orthorhombic NbSi2CGe2 (No. 44); PBE; cell volume (Z = 2) 217.6 Å³; volume per atom 18.13 Å³
monoclinic PdPt3GeSi3 (No. 6); PET-MAD-S 1.6 (machine-learned potential); cell volume 123.1 Å³; number of atoms in the cell 8